Al10Ag2La in Fmmm, #69 was studied in DFT (r2SCAN), where its mean Bader charge (La) equals 1.31 e, its mean Bader charge (Ag) equals -1.23 e and its mean Bader charge (Al) equals 0.12 e.
Within hybrid DFT (HSE06), Sc on Mg's site in hexagonal RbMgF3 in P63/mmc (site 2a at 0 0 0) is found to have a transition level above valence band (+1/0) of 7.45 eV and a transition level below conduction band (+1/0) of 1.85 eV.
ZnZr2Mg2 in I4/mmm, #139 was studied in DFT (PBEsol), where its lowest optical phonon at the zone centre (negative if imaginary) equals 92.25 cm⁻¹.
the ZnSnF6(11-20) (R-3)/MgF2(100) (P4_2/mnm) interface was studied in r2SCAN+rVV10 with HSE06 band edges, where its valence offset (film less substrate) equals 0.237 eV and its conduction offset (film less substrate) equals -3.07 eV.
Within vdW-DF-C09, MgBaSbF in P4/nmm, #129 is found to have a theoretical smallest direct gap of 1.346 eV.
PdCrTi2 in P4/mmm, #123 was studied in DFT (r2SCAN), where its magnetisation equals 0.063 T and its spin polarisation at Fermi level equals -46 %.
Within DFT (LDA), ZnHg3SeSTe2 in Amm2, #38 is found to have a transverse speed of sound in a polycrystal of 1.458 km/s and an elastic Debye temperature of 160.4 K.
Ga3AuPd4La2 in P-4m2, #115 was studied in DFT (r2SCAN), where its mean Bader basin volume (La) equals 21.9 Å³, its mean Bader basin volume (Pd) equals 21.1 Å³, its mean Bader basin volume (Au) equals 22.7 Å³ and its mean Bader basin volume (Ga) equals 16.0 Å³.
Ni2CoTiH in P4/mmm, #123 was studied in DFT (r2SCAN), where its formation energy equals -0.26 eV per atom.
Within DFT (r2SCAN), Mg5B3O9F in Pnma, #62 is found to have an isochoric specific heat at 298 K of 0.901 J/(g K).
Within DFT (r2SCAN), CdAuSc in P4/mmm, #123 is found to have a density of states within about 0.2 eV of the Fermi level of 0.454 states/eV per atom.
Within r2SCAN+U+rVV10, Rb3NaMn2Br9 in P-3m1 is found to have a resistivity times mean free path along worst axis of 394 ×10⁻¹⁶ Ω m² and a spin polarisation of current of 100 %.